Calculated properties

| Crystal | Symmetry | Theory | Result |
|---|---|---|---|
| MgZnO2 | R-3m, No. 166 | MACE-MPA-0 (machine-learned potential) | cell volume (hexagonal axes) 238.4 Å³; number of formula units Z 6 |
| Na3BO3 | P63/m, No. 176 | HSE06 | cell volume 171.4 Å³; number of atoms in the cell 14; volume per atom 12.24 Å³ |
| CuPt-type In0.5Al0.5P | - | rev-vdW-DF2 | cell volume (hexagonal axes, 12 atoms) 281.4 Å³ |
| CuMn2(PO4)3 | P-1, No. 2 | r²SCAN+U | cell volume 415.8 Å³; number of atoms in the cell 36 |
| Ti4CoCu3 | Pmm2 | r²SCAN | cell volume 113.0 Å³; number of formula units Z 1; volume per atom 14.13 Å³ |
| MgCdHg2S4 | R3m | PET-MAD-S 1.6+D3(BJ) (machine-learned potential) | cell volume (hexagonal axes, 24 atoms) 592.3 Å³ |
| NiRu | P4/mmm, No. 123 | r²SCAN | cell volume 24.15 Å³; number of atoms in the cell 2 |
| 3R-MoSe2 | R3m, No. 160 | PET-OMat-S+D3(BJ) (machine-learned potential) | cell volume (hexagonal axes, Z = 3) 177.4 Å³; volume per atom 19.71 Å³ |
| LaYSb2B2N2 | P4mm, No. 99 | revTPSS | cell volume 145.6 Å³; number of formula units Z 1; volume per atom 18.20 Å³ |
| InAlAsSb | R3m, No. 160 | MACE-MPA-0 (machine-learned potential) | cell volume (hexagonal axes) 283.2 Å³; number of formula units Z 3 |
| Al2S3 | R3m | vdW-DF3-opt2 | cell volume (hexagonal axes, Z = 3) 291.0 Å³ |
| Ni2AuAg | C2/m | EAM (force field) | cell volume (Z = 2) 115.3 Å³; volume per atom 14.41 Å³ |
| Ga5AlP5As | P1, No. 1 | r²SCAN | cell volume (12 atoms) 251.1 Å³ |
| LiCu | P4/mmm | r²SCAN | cell volume (Z = 1) 25.13 Å³ |
| Zr2TiAl | Fm-3m, No. 225 | PET-OMat-S (machine-learned potential) | cell volume 318.6 Å³; number of atoms in the cell 16 |
| Ca2N | R-3m, No. 166 | r²SCAN | cell volume (hexagonal axes) 215.3 Å³; number of formula units Z 3; volume per atom 23.92 Å³ |
| ScZnAsO | R-3m, No. 166 | MACE-MPA-0 (machine-learned potential) | cell volume (hexagonal axes, Z = 6) 383.9 Å³ |
| Li5Ti7O16 | Pnnm | r²SCAN | cell volume 583.0 Å³; number of formula units Z 2 |
| ordered Na1.5Li0.5BiO3 | C2/m, No. 12 | r²SCAN | cell volume 318.2 Å³; number of atoms in the cell 24 |
| HfS2 | P42/nmc, No. 137 | PW91 | cell volume 122.9 Å³; number of atoms in the cell 6 |
| zinc-blende AlP | - | r²SCAN | cell volume (Z = 4) 163.9 Å³ |
| W5Mo4 | I4/mmm, No. 139 | PET-OMAD-S (machine-learned potential) | cell volume 279.8 Å³; number of atoms in the cell 18; volume per atom 15.55 Å³ |
| ZnAl5 | P63/mmc | r²SCAN | cell volume 188.2 Å³; number of atoms in the cell 12 |
| NiAu2F12 | R-3, No. 148 | r²SCAN+rVV10 | cell volume (hexagonal axes) 557.1 Å³; number of atoms in the cell 45; volume per atom 12.38 Å³ |
| Nb3Te | Pm-3n | MS-PBEl | cell volume 144.8 Å³; number of formula units Z 2 |
| SiO2 | R-3 | r²SCAN | cell volume (hexagonal axes) 967.1 Å³; number of atoms in the cell 54 |
| Cs2Sn3Sb2S10 | P21/c, No. 14 | r²SCAN+rVV10 | cell volume (Z = 2) 982.9 Å³ |
| La2Pd3AuAl4 | P-4m2, No. 115 | r²SCAN | cell volume 200.5 Å³; number of formula units Z 1; volume per atom 20.05 Å³ |
| Hf3Co3GeSi2 | P-62m, No. 189 | SevenNet-0 (machine-learned potential) | cell volume (Z = 1) 132.9 Å³ |
| Ta2Nb2MoC5 | R-3m | PBE | cell volume (hexagonal axes, Z = 3) 332.2 Å³ |
| Ag8Pb | I4/mmm, No. 139 | PBEsol | cell volume 319.3 Å³; number of atoms in the cell 18; volume per atom 17.74 Å³ |
| Ga3NSb2 | Imm2, No. 44 | MACE-MPA-0 (machine-learned potential) | cell volume 271.7 Å³; number of formula units Z 2; volume per atom 22.64 Å³ |